Calculated properties

crystal	space group	case	theory	remark	result
Mn(PO4)(OH)	P-1	-	r2SCAN+U	-	electron DOS effective mass 5.6 m_0; CB effective density of states at 300 K 3.3e+20 per cm³; splitting between the lowest CB and the next like-spin CB 0.45 eV; energy separation to the opposite-spin conduction band minimum 1.11 eV; mh* 3.5 m_0; hole density-of-states effective mass 3.1 m_0
Na₀.₅Ag₀.₅NbO₃/NaTaO₃ heterojunction grown on SrTiO₃(001)	-	-	a dielectric-dependent hybrid + SOC	-	VBO (Na₀.₅Ag₀.₅NbO₃ − NaTaO₃) 1.028 eV; computed Eg(Na₀.₅Ag₀.₅NbO₃) 2.487 eV; computed Eg(NaTaO₃) 4.452 eV
Eu₂Cs₃I₂Br₅	I4/mmm, #139	-	r2SCAN+rVV10	-	saturation magnetization 0.31 T
Na3MoO4	Pmn21	-	r2SCAN+U	-	phonon mean free path at 50% cumulative lattice thermal conductivity at 300 K (BTE, r2SCAN+U) 13.9 nm; 4-phonon to total scattering rate ratio τ_4ph⁻¹/τ_tot⁻¹ for heat-carrying modes (phonon BTE, r2SCAN+U, 300 K) 21.3 %
ZnSr₂P₂	Cmc2₁, #36	-	HSE06 + SOC	-	σaa/τ at zero doping and T = 900 K 0.00083 ×10¹⁸ per Ω m s; b-axis electrical conductivity per relaxation time σ/τ of the undoped material at 900 K 0.00015 ×10¹⁸ per Ω m s; undoped electrical conductivity over relaxation time along the c axis at 900 K 0.00028 ×10¹⁸ per Ω m s
RuCr₂N	R3m, #160	-	r²SCAN	-	average Bader charge of Cr 1.07 e; average Bader charge of Ru -0.61 e; average Bader charge of N -1.53 e
RuFeV₁₄	P4/mmm, #123	-	r²SCAN	-	density of states at the Fermi level 1.21 per eV per atom
PtHfSe₄	P1, #1	ordered Cm structure with 33% unlike-atom pairs	rev-vdW-DF2	-	ΔE vs. C2/m order 0.008 meV atom⁻¹
Sn₃Pd₄Ba₂Sb	P4̄m2, #115	-	r²SCAN	-	density 7.94 g/cc
hexagonal Nb₃Se₄ (101̄0) with a cubic LuPd (110) overlayer	-	-	r2SCAN+rVV10	-	work of separation 1.98 J/m^2; shortest interatomic distance across the interface 2.81 Å; work function of LuPd minus that of Nb₃Se₄ -1.51 eV
Pt₂Ni₃Ru	P3m1, #156	-	PET-OMat-S (machine-learned potential)	-	formation energy per atom 0.08 eV per atom
CoRu₃W₄	I4/mmm, #139	lattice fixed to that of Ta₄Ru₃Co	r²SCAN	-	density of electronic states g(E) within roughly 0.2 eV on either side of the Fermi level 0.915 states/eV per atom; degree of spin polarisation around EF -14.09 %; largest atomic spin magnetic moment 1.837 μ_B
benitoite-type BaSi₄O₉	-	potassium on the barium site (K_{Ba})	r2SCAN with HSE06 band edges	further charges may be stable	emission FWHM at 300 K for electron capture in charge state 0 0.84 eV
MnDyCsS₃	Cmcm, #63	-	r2SCAN+rVV10	4f levels left out	E_hull 0.0 meV atom⁻¹; density 4.56 g/cc; net magnetisation without the 4f contribution 0.00 μB per formula unit
TiCoPr₂O₆	P2₁/c, #14	-	r2SCAN+U	-	nearest-neighbour bond length d(Ti–O) 1.96 Å; nearest-neighbour bond length d(Co–O) 2.09 Å; nearest-neighbour bond length d(Pr–O) 2.38 Å
C5H12BrNO	P21/m	-	r2SCAN+rVV10	-	E_hull 155 meV atom⁻¹; atomisation energy per atom 4.07 eV per atom; density 1.59 g/cc
HgCd₂MgS₄	P3m1, #156	-	r²SCAN	-	hole effective mass (harmonic mean over directions) 0.404 m_0; Hill shear modulus 17.01 GPa; Hill-averaged Young's modulus 46.62 GPa; second-order elastic constant C11 83.77 GPa; second-order elastic constant C12 51.23 GPa
RhPdAgF₆	P4₂nm, #102	-	HSE06	-	computed minimum direct energy gap 1.99 eV
Co₂Zr₆Sc	Immm, #71	-	r²SCAN	-	imaginary part of the dielectric constant due to interband transitions at 3 eV 17; imaginary part of the dielectric constant due to interband transitions at 5 eV 8.3
BaSrGe2O6	Fm-3m	-	MACE-MPA-0 (machine-learned potential)	-	frequency of the lowest Γ-point optical mode (negative values denote imaginary frequencies) 95.36 cm⁻¹
TlLiHPO₃	C2, #5	positive charge carriers (holes)	HSE06 + SOC	-	Seebeck coefficient S at T = 600 K and doping concentration 1e+18 cm⁻³ 776 uV/K; Seebeck coefficient S at T = 600 K and doping concentration 1e+19 cm⁻³ 578 uV/K; Seebeck coefficient S at T = 600 K and doping concentration 1e+20 cm⁻³ 380 uV/K; Seebeck coefficient S at T = 600 K and doping concentration 1e+21 cm⁻³ 184 uV/K
InCu₂SeS₂	Cc, #9	-	r²SCAN	-	elastic modulus c46 -8.6 GPa
Sn₂In₂Rh₃	R3̄m, #166	-	r²SCAN	-	volume 18.4 Å³ per atom
Pd₂₀Mn₃P₆	Fm3̄m, #225	-	r²SCAN	-	average Bader charge of Mn 1.02 e; average Bader charge of Pd -0.16 e; average Bader charge of P 0.01 e